DFT results

The (Vac_B–Vac_As) defect complex in cubic BAs (F-43m, #216) was studied in HSE06 (remark: v_As–v_B(-1) can rearrange into a lower defect; v_As–v_B can rearrange into a lower defect), where its net spin moment (charge -1) equals 1 μB.
Within r2SCAN, Tl2SiF6 (Fm-3m, #225) is found to have a mean Bader basin volume (Tl) of 28.4 Å³, a mean Bader basin volume (Si) of 2.3 Å³ and a mean Bader basin volume (F) of 14.4 Å³.
Within optB88-vdW, Ta4Pt (C2/m) is found to have a density of states within about 0.4 eV of the Fermi level of 0.861 states/eV per atom.
Within r²SCAN+rVV10, the neutral Vac_Te defect in HfTe5 (Cmcm, #63) (8f site at (0, 0.43, 0.65), Te-rich conditions) is found to have a formation energy of 0.78 eV.
Within r2SCAN, Zr2Co (Immm, #71) is found to have a unscreened plasma energy of free electrons of 3.73 eV, a least unscreened plasma energy over polarisations of 2.36 eV, a lowest plasmon of 16.18 eV, a sunlight absorbed by an opaque piece of 41 %, a daylight through a 10 nm film of 18 % and a width of hyperbolic range of 0.00 eV.
Within r²SCAN+rVV10 with HSE06 band edges, Fm-3m Co2FeGa(100) on P4/nmm PbBrF(001) (remark: this method failed a lab check: a barrier's change between two metals on one substrate) is found to have a hole barrier of 3.07 eV.
Within r2SCAN, CuMn2(PO4)3 (P-1, #2) is found to have a free path beyond which half of the heat is carried at 300 K by the Boltzmann equation in r2SCAN of 1.3 nm and a share of the heat-carrying phonons' scattering that is by four-phonon collisions at 300 K by the Boltzmann equation in r2SCAN of 17.6 %.
Within r2SCAN, KNaGdNbO5 (P4/nmm) (at 300 K) is found to have a lattice thermal conductivity within one 100 nm grain (a) of 2.2 W/(m K), a lattice thermal conductivity within one 100 nm grain (b) of 2.2 W/(m K) and a lattice thermal conductivity within one 100 nm grain (c) of 1.4 W/(m K).